Calculated properties

1. HfTi2Al2 (P4/mbm): r2SCAN elastic constant (C11) 224 GPa, elastic constant (C12) 56.3 GPa, elastic constant (C13) 69.7 GPa, elastic constant (C33) 183 GPa, elastic constant (C44) 102 GPa, elastic constant (C66) 84.1 GPa
2. IrTiYO₆ (C2/c, No. 15): r2SCAN elastic constant (C11) 288 GPa, elastic constant (C12) 142 GPa, elastic constant (C13) 125 GPa, elastic constant (C22) 236 GPa, elastic constant (C23) 135 GPa, elastic constant (C33) 189 GPa
3. Mo₂NbTi (Fm-3m, No. 225): r2SCAN elastic constant (C11) 291 GPa, elastic constant (C12) 157 GPa, elastic constant (C44) 26.6 GPa
4. ordered Cs₀.₅Na₀.₅C (Pbcm, No. 57): r2SCAN elastic constant (C11) 33.0 GPa, elastic constant (C12) 23.2 GPa, elastic constant (C13) 13.7 GPa, elastic constant (C22) 36.3 GPa, elastic constant (C23) 11.7 GPa, elastic constant (C33) 40.2 GPa
5. Hf₃Te₄ (C2/m, No. 12): r²SCAN+rVV10 elastic constant (C44) 52.1 GPa, elastic constant (C55) 32.1 GPa, elastic constant (C66) 45.8 GPa, elastic constant (C15) -13.4 GPa, elastic constant (C25) 14.0 GPa, elastic constant (C35) 14.7 GPa
6. CuBaSiTe₃ (Pc, No. 7): r²SCAN+rVV10 elastic constant (C11) 57.6 GPa, elastic constant (C12) 18.9 GPa, elastic constant (C13) 15.5 GPa, elastic constant (C22) 38.6 GPa, elastic constant (C23) 22.2 GPa, elastic constant (C33) 39.3 GPa
7. ZnSc₃C (Pm-3m, No. 221): r2SCAN elastic constant (C11) 206 GPa, elastic constant (C12) 46.3 GPa, elastic constant (C44) 70.5 GPa
8. C₃H₃N₇O₃ (P-1, No. 2): r²SCAN+rVV10 elastic constant (C44) 4.2 GPa, elastic constant (C55) 20.7 GPa, elastic constant (C66) 5.1 GPa, elastic constant (C14) -2.3 GPa, elastic constant (C15) -0.7 GPa, elastic constant (C16) 0.2 GPa
9. Tb₂BaTe₄ (Pnma, No. 62): r²SCAN+rVV10 elastic constant (C44) 27.9 GPa, elastic constant (C55) 17.6 GPa, elastic constant (C66) 23.0 GPa
10. Sr₂AgP₂O₈ (C2/m, No. 12): r2SCAN elastic constant (C11) 126 GPa, elastic constant (C12) 51.0 GPa, elastic constant (C13) 44.6 GPa, elastic constant (C22) 143 GPa, elastic constant (C23) 29.0 GPa, elastic constant (C33) 112 GPa
11. C₁₂H₁₂F₁₂ (P-1, No. 2): r²SCAN+rVV10 elastic constant (C44) 8.3 GPa, elastic constant (C55) 6.2 GPa, elastic constant (C66) 10.1 GPa, elastic constant (C14) -0.1 GPa, elastic constant (C15) -0.9 GPa, elastic constant (C16) 0.0 GPa
12. RhMoV₁₄ (P4/mmm, No. 123): r2SCAN elastic constant (C11) 307 GPa, elastic constant (C12) 138 GPa, elastic constant (C13) 141 GPa, elastic constant (C33) 297 GPa
13. SrRuAgP (P4/nmm): r2SCAN elastic constant (C11) 148 GPa, elastic constant (C12) 65.6 GPa, elastic constant (C13) 36.8 GPa, elastic constant (C33) 72.9 GPa, elastic constant (C44) 10.5 GPa, elastic constant (C66) 83.3 GPa
14. ZnFeTi₆ (I4/mmm, No. 139): r2SCAN elastic constant (C11) 158 GPa, elastic constant (C12) 75.2 GPa, elastic constant (C13) 89.4 GPa, elastic constant (C33) 105 GPa, elastic constant (C44) 84.9 GPa, elastic constant (C66) 66.7 GPa
15. FeAg₂O₄ (Fddd, No. 70): r²SCAN+U elastic constant (C44) 5.4 GPa, elastic constant (C55) 45.8 GPa, elastic constant (C66) 21.3 GPa
16. RuC₃O₃Br₂ (C2/m, No. 12): r²SCAN+rVV10 elastic constant (C11) 20.6 GPa, elastic constant (C12) 6.1 GPa, elastic constant (C13) 10.7 GPa, elastic constant (C22) 25.7 GPa, elastic constant (C23) 8.6 GPa, elastic constant (C33) 20.5 GPa
17. RhMgAsO₆ (P-31c, No. 163): r2SCAN elastic constant (C11) 340 GPa, elastic constant (C12) 134 GPa, elastic constant (C13) 74.9 GPa, elastic constant (C33) 163 GPa, elastic constant (C44) 63.0 GPa, elastic constant (C15) -3.0 GPa
18. TaHf₂Si₂ (P4/mbm, No. 127): r2SCAN elastic constant (C11) 361 GPa, elastic constant (C12) 87.6 GPa, elastic constant (C13) 110 GPa, elastic constant (C33) 255 GPa, elastic constant (C44) 141 GPa, elastic constant (C66) 119 GPa
19. Ni₃MnZr₂ (P6₃/mmc, No. 194): r2SCAN elastic constant (C11) 270 GPa, elastic constant (C12) 78.9 GPa, elastic constant (C13) 102 GPa, elastic constant (C33) 272 GPa, elastic constant (C44) 48.5 GPa
20. GaCo₂Se₄ (Fd-3m, No. 227): r2SCAN elastic constant (C11) 121 GPa, elastic constant (C12) 73.9 GPa, elastic constant (C44) 55.0 GPa
21. Al₂S₃ (dialuminum trisulfide) (Cc, No. 9): r2SCAN elastic constant (C44) 26.2 GPa, elastic constant (C55) 23.8 GPa, elastic constant (C66) 28.0 GPa, elastic constant (C15) 9.0 GPa, elastic constant (C25) -10.6 GPa, elastic constant (C35) -4.5 GPa
22. Nb₂TiAs (I-4, No. 82): r2SCAN elastic constant (C16) 2.8 GPa
23. Sr₆YGaB₆O₁₈ (R-3, No. 148): r2SCAN elastic constant (C15) 7.8 GPa
24. Pd₃Gd (Pm-3m, No. 221): r2SCAN elastic constant (C11) 194 GPa, elastic constant (C12) 106 GPa, elastic constant (C44) 67.6 GPa
25. Pt₃NiY₄ (Pm, No. 6): r2SCAN elastic constant (C46) 1.6 GPa
26. FeSrN₂ (P-1, No. 2): r2SCAN elastic constant (C44) 29.6 GPa, elastic constant (C55) 34.0 GPa, elastic constant (C66) 13.5 GPa, elastic constant (C14) 9.4 GPa, elastic constant (C15) -3.0 GPa, elastic constant (C16) -24.1 GPa
27. C14H28CuN2O12S2 (P-1): r²SCAN+rVV10 elastic constant (C44) 11.2 GPa, elastic constant (C55) 4.4 GPa, elastic constant (C66) 9.5 GPa, elastic constant (C14) 5.4 GPa, elastic constant (C15) -0.7 GPa, elastic constant (C16) -1.0 GPa
28. Fe₃Ca₃N₅ (P-1, No. 2): r2SCAN elastic constant (C44) 52.8 GPa, elastic constant (C55) 57.6 GPa, elastic constant (C66) 60.7 GPa, elastic constant (C14) -15.3 GPa, elastic constant (C15) 2.2 GPa, elastic constant (C16) -6.4 GPa
29. Zr₃Sc (P6₃/mmc, No. 194): r2SCAN elastic constant (C11) 154 GPa, elastic constant (C12) 46.6 GPa, elastic constant (C13) 52.4 GPa, elastic constant (C33) 156 GPa, elastic constant (C44) 38.9 GPa
30. PbSe (lead monoselenide) (Cmcm, No. 63): r²SCAN+rVV10 (remark: elastically unstable) elastic constant (C11) 86.6 GPa, elastic constant (C12) 5.0 GPa, elastic constant (C13) 51.8 GPa, elastic constant (C22) 58.4 GPa, elastic constant (C23) 13.3 GPa, elastic constant (C33) 85.1 GPa
31. Y₄SiSeS₂ (P2/m, No. 10): r2SCAN elastic constant (C46) 21.2 GPa
32. C₁₈H₁₄N₂O₄ (P-1, No. 2): r²SCAN+rVV10 elastic constant (C11) 26.9 GPa, elastic constant (C12) 24.2 GPa, elastic constant (C13) 13.2 GPa, elastic constant (C22) 61.7 GPa, elastic constant (C23) 19.0 GPa, elastic constant (C33) 17.1 GPa